Computed values

Task: estimate the r²SCAN+rVV10 shifted to the HSE06 gap result for KNaPuBr6 (P-31c).
Answer: long-wavelength refractive index 1.81, electronic dielectric constant 3.26, refractive index n (λ = 589 nm) 1.90, long-wavelength birefringence 0.043, 589 nm birefringence 0.086 and direct-transition absorption onset at α = 1 × 10⁴ cm⁻¹ 2.29 eV

Task: estimate the r²SCAN shifted to the HSE06 gap result for Ba3Sc2O5Te (P4/mmm).
Answer: computed absorption onset energy minus bandgap 0.32 eV, direct-transition absorption onset at α = 10 × 10⁴ cm⁻¹ 4.21 eV, direct absorption coefficient at 589 nm 0.00 per μm and ideal PCE at 0.5 μm absorber thickness (direct transitions only) 4.7 %

Task: estimate the r²SCAN+U result for MnP4O11 (P2_1/c).
Answer: mh* at 10° from [101] 12 m0 and mh* at 9° from [10−1] 31 m0

Task: estimate the r²SCAN+rVV10 result for Rb2MgI2Cl2 (I4/mmm).
Answer: electron density-of-states effective mass 0.44 m0, Nc at 300 K 7.2e+18 cm⁻³, CB1–CB2 separation 1.26 eV, hole eff. mass 2.2 m0, mdh* 3.3 m0 and effective density of states at the valence band edge at 300 K 1.5e+20 cm⁻³

Q: What does DFT (PBEsol) give for a neutral Mo vacancy in HfMo2 (Fd-3m) (24-atom cell)?
A: The DOS within ~0.4 eV of EF is 0.792 states/eV per atom.

Task: estimate the r2SCAN meta-GGA result for ordered Hf0.5Ti0.5 (Cmcm).
Answer: hyperbolic window width 0.00 eV and average imaginary part of the interband relative permittivity (800–2500 nm) 39

Q: What does r²SCAN+rVV10 give for RuSb4 (C2/c)?
A: The number of electrons in occupied 4d states per Ru atom is 7.6, the barycentre of the filled part of the Ru 4d band referenced to the Fermi energy is -2.23 eV, the number of electrons in occupied 5s states per Sb atom is 1.7, the barycentre of the filled part of the Sb 5s band referenced to the Fermi energy is -9.58 eV, the number of electrons in occupied 5p states per Sb atom is 3.2 and the barycentre of the filled part of the Sb 5p band referenced to the Fermi energy is -3.32 eV.

Task: estimate the r2SCAN meta-GGA result for Pa2NiC2 (I4/mmm).
Answer: average imaginary part of the interband relative permittivity (800–2500 nm) 21

Task: estimate the r²SCAN+rVV10 with HSE06 band edges result for Te vacancy in Ba4In2Te2Se5 (P4/mbm) (remark: further charges may be stable).
Answer: (2+/0) defect level above the top of the valence band 0.55 eV, (2+/0) defect level below the bottom of the conduction band 2.12 eV, (0/−) defect level above the top of the valence band 1.95 eV, (0/−) defect level below the bottom of the conduction band 0.72 eV, (−/2−) defect level above the top of the valence band 2.05 eV and (−/2−) defect level below the bottom of the conduction band 0.62 eV

Task: estimate the r²SCAN+U result for double perovskite Sr2CoNbO6 (111) (Fm-3m) (half a plane of Co termination above SrO3, from the bulk band edges).
Answer: surface electron affinity (EA) 2.72 eV

Q: What does r²SCAN+rVV10 give for a disordered solid solution of W0.75Cr0.25Te2 (P6_3/mmc)?
A: The average magnitude of the local Cr spin moment (atomic spheres) is 2.51 Bohr magnetons.

Task: estimate the the RPA on formation and cohesion (on r²SCAN's orbitals) result for NaSCN (Pnma).
Answer: RPA atomization energy per atom 4.36 eV/atom and RPA formation energy -0.45 eV/atom
In the lab, it shows a formation enthalpy of -39.94 kcal/mol, or -0.433 eV/atom (298 K).

Task: estimate the r2SCAN meta-GGA result for Rb4AgZn3F12 (Im-3m).
Answer: saturation magnetization 0.040 T and degree of spin polarisation at the Fermi energy -100 %

Q: What does r2SCAN meta-GGA give for BiRuO4 (P2_1/c)?
A: The volume per atom is 12.6 A^3/atom.

Q: What does DFT (PBEsol) give for a (110) thin film of ThIrBi (approximately 7 Å thick, with La on the outermost Th sites)?
A: The work function Φ is 3.36 eV.

Task: estimate the DFT-LDA result for CaO2 (Pa-3).
Answer: lowest ω_opt(Γ) (< 0 if imaginary) 111.6 1/cm, orientationally averaged electronic relative permittivity εr,∞ 3.352, orientationally averaged refractive index in the long-wavelength limit 1.831 and birefringence n∥ − n⊥ relative to the optic axis 0.000
Experimentally, CaO2 (tetragonal, I4/mmm) has a refractive index of 1.895 (at 589 nm).